Computed values

When orthorhombic BaLaCuSe3 (Cmcm) is calculated with r2SCAN+rVV10, the DOS-weighted average of E − E_VBM over occupied Cu 3d states is -1.57 eV, the 4p orbital population per Se atom (occupied states) is 5.0 and the DOS-weighted average of E − E_VBM over occupied Se 4p states is -2.30 eV.
We ran r²SCAN on tetragonal MgZr2Pt (P4mm) and found that its density of electronic states at εF is 0.47 per eV per atom.
When Li2TiBr6 (P-31m) is calculated with HSE06+D3, the a is 6.546 Å, the length of lattice vector c is 6.340 Å, the mass density is 3.819 g/cm3 and the average nearest-neighbor distance is 2.546 Å.
We ran r²SCAN on cubic Ba2CePtO6 (Fm-3m) (temperature: 300 K) and found that its cubic-to-harmonic force ratio in percent at classical thermal displacements is 14, its Γ_4ph as a percentage of Γ_total for heat-carrying phonons is 17 and its percentage contribution of tunneling to thermal conductivity is 6.